Calculated properties

We ran PBEsol+U+V on Ruddlesden-Popper Sr3Fe2O6 (element: Fe) and found that its average U value from linear response theory is 6.28 eV, its average intersite interaction V with the ligands from linear-response theory is 1.44 eV and its d-orbital contribution to the valence band maximum from PBEsol+U+V is 14 %.